First-principles data

r2SCAN meta-GGA gives Cs₃IO₅ in Cmcm, no. 63 a single-crystal elastic constant C11 of 54.8 GPa, a single-crystal elastic constant C12 of 16.5 GPa, a single-crystal elastic constant C13 of 26.9 GPa, a single-crystal elastic constant C22 of 32.9 GPa, a single-crystal elastic constant C23 of 23.7 GPa and a single-crystal elastic constant C33 of 55.8 GPa.

r2SCAN meta-GGA gives FeCoAl₂ in P4/mmm, no. 123 a single-crystal elastic constant C11 of 300 GPa, a single-crystal elastic constant C12 of 22.1 GPa, a single-crystal elastic constant C13 of 73.3 GPa, a single-crystal elastic constant C33 of 205 GPa, a single-crystal elastic constant C44 of 140 GPa and a single-crystal elastic constant C66 of 71.0 GPa.

r2SCAN+rVV10 gives ordered Sn₀.₂₅Ge₀.₇₅Te in Pmmm, no. 47 a single-crystal elastic constant C44 of 19.9 GPa, a single-crystal elastic constant C55 of 79.8 GPa and a single-crystal elastic constant C66 of 26.6 GPa.

r2SCAN+rVV10 predicts that Ba₂PtSe in R-3m, no. 166 has a single-crystal elastic constant C11 of 68.2 GPa, a single-crystal elastic constant C12 of 23.8 GPa, a single-crystal elastic constant C13 of 31.9 GPa, a single-crystal elastic constant C33 of 60.9 GPa, a single-crystal elastic constant C44 of 30.4 GPa and a single-crystal elastic constant C14 of 11.8 GPa.

r2SCAN meta-GGA predicts that Y₆Pt₁₃Ga₄ in Im-3m, no. 229 has a single-crystal elastic constant C11 of 212 GPa, a single-crystal elastic constant C12 of 132 GPa and a single-crystal elastic constant C44 of 76.5 GPa.

r2SCAN+rVV10 predicts that ScTe₂ in Immm, no. 71 has a single-crystal elastic constant C44 of 25.7 GPa, a single-crystal elastic constant C55 of 47.7 GPa and a single-crystal elastic constant C66 of 9.9 GPa.

r2SCAN meta-GGA predicts that InB₃O₆ in C2, no. 5 has a single-crystal elastic constant C44 of 6.8 GPa, a single-crystal elastic constant C55 of 12.9 GPa, a single-crystal elastic constant C66 of 74.5 GPa, a single-crystal elastic constant C15 of -13.4 GPa, a single-crystal elastic constant C25 of -13.5 GPa and a single-crystal elastic constant C35 of -25.1 GPa.

r2SCAN meta-GGA predicts that CsLi₇(P₂O₇)₂ in P-1, no. 2 has a single-crystal elastic constant C24 of -1.5 GPa, a single-crystal elastic constant C25 of -2.7 GPa, a single-crystal elastic constant C26 of 0.9 GPa, a single-crystal elastic constant C34 of -5.4 GPa, a single-crystal elastic constant C35 of -5.7 GPa and a single-crystal elastic constant C36 of 4.5 GPa.